Computed values

SrCo3P2 [C2/m, monoclinic] | r²SCAN | ωp 1.74 eV | RMS Fermi velocity 2.23 ×10⁵ m/s | ρλ 40.2 ×10⁻¹⁶ Ω m² | min. plasma freq. 1.22 eV | ħω_p (max) 2.33 eV | ρ × λ (best axis) 23.0 ×10⁻¹⁶ Ω m²
ordered Sc0.75Al0.25N [C2/m, monoclinic], +1.5% biaxial strain in the (001) plane, other dimensions held | HSE06 | calculated band gap 1.33 eV
SnWO4 [Pnna] | QSGW | minimum direct band gap (QSGW) 3.03 eV; vs experimental value: SnWO4 (β, P213): band gap = 2.7 eV (approximate)
interstitial Fe at the SiO2/Si(001) interface, rough model, 1.69×10¹⁴ per cm² | r²SCAN (remark: a nearly equal site gives another shift; an idealized interface; this method failed its lab check) | energy of segregation from the silicon interior to the interface 0.05 eV | upward shift of the SiO2 band edges relative to silicon caused by the dopant -0.08 eV
C8H8Cl2N4Zn [Ccce] | r²SCAN+rVV10 | mean Zn Bader volume 9.5 Å3 | mean C Bader volume 10.2 Å3 | mean N Bader volume 13.0 Å3 | mean H Bader volume 5.7 Å3 | mean Cl Bader volume 33.5 Å3
ZrIr3Si2 [C2/m, monoclinic] | r²SCAN | minimum iridium–silicon bond distance d_min 2.27 Å | minimum zirconium–iridium bond distance d_min 2.92 Å | minimum zirconium–silicon bond distance d_min 2.93 Å
BiCu3S3 [P212121, orthorhombic] | r²SCAN | elastic constant C44 23.4 GPa | elastic constant C55 23.8 GPa | elastic constant C66 12.1 GPa
AgCuO2 [C2/m] | r²SCAN | αs (opaque sample) 62 % | daylight transmittance of a 10 nm film 48 % | width of the energy range where the principal components of Re ε differ in sign 0.00 eV | mean interband ε″ (800–2500 nm) 13